We ran r2SCAN on Cu₇Si (Fm3̄m) and found that its mean Cu Bader volume is 11.3 Å3 and its mean Si Bader volume is 13.3 Å3.
We ran r²SCAN+rVV10 on C₄HF₃N₂O (P2₁/c) and found that its mean C Bader volume is 6.5 Å3, its mean H Bader volume is 2.2 Å3, its mean O Bader volume is 17.7 Å3, its mean N Bader volume is 13.9 Å3 and its mean F Bader volume is 14.8 Å3.
When VMnFe (P3m1) is calculated with r2SCAN, the mean V Bader volume is 10.9 Å3, the mean Mn Bader volume is 13.3 Å3 and the mean Fe Bader volume is 13.3 Å3.
When BiTaF₈ (P2₁/m) is calculated with r²SCAN+rVV10, the mean Bi Bader volume is 16.0 Å3, the mean Ta Bader volume is 8.7 Å3 and the mean F Bader volume is 15.0 Å3.